First-principles data

With r2SCAN+U shifted to the HSE06 gap, we obtain for Ba2CaCr2O6 in I4/mmm a refractive index n (λ → ∞) of 2.10, an electronic dielectric constant of 4.43, an index of refraction at 589 nm of 2.34, an optical birefringence (λ → ∞) of 0.125, a Δn(589 nm) of 0.380 and an absorption threshold for vertical transitions at α = 1 μm⁻¹ of 2.17 eV. With r2SCAN+rVV10 shifted to the HSE06 gap, we obtain for BaSrMgSe3 in Pnma a refractive index n (λ → ∞) of 2.25, an electronic dielectric constant of 5.05, an index of refraction at 589 nm of 2.36, an optical birefringence (λ → ∞) of 0.008, a Δn(589 nm) of 0.005 and a constringence of 15. With r2SCAN shifted to the HSE06 gap, we obtain for Rb2LiAg3F12 in R-3 a refractive index n (λ → ∞) of 1.68, an electronic dielectric constant of 2.82, an index of refraction at 589 nm of 1.72, an optical birefringence (λ → ∞) of 0.146, a Δn(589 nm) of 0.166 and a constringence of 20. With r2SCAN+rVV10 shifted to the HSE06 gap, we obtain for Tl2Ac2Ti3O10 in I4/mmm a refractive index n (λ → ∞) of 2.28, an electronic dielectric constant of 5.21, an index of refraction at 589 nm of 2.36, an optical birefringence (λ → ∞) of 0.028, a Δn(589 nm) of 0.020 and a constringence of 22.